r²SCAN run on NbFe2Pt8 (C2/m) finished: DOS at the Fermi level (SOC included) = 0.67 per eV per atom, atomisation energy per atom including spin-orbit effects = 5.56 eV atom⁻¹
v2-sregTM run on Co4HfNbSi4 (Cmmm), +2.4% uniaxial strain along [100], other dimensions held finished: average DOS within approximately ±0.2 eV of the Fermi level = 0.484 states/eV per atom
PET-OMat-S (machine-learned potential) run on InGa6P5As2 (R3m) finished: lowest ω_opt(Γ) (< 0 if imaginary) = 33.10 cm-1
PBEsol run on CdPb3Se4 (C2/m) finished: lowest ω_opt(Γ) (< 0 if imaginary) = 47.70 cm-1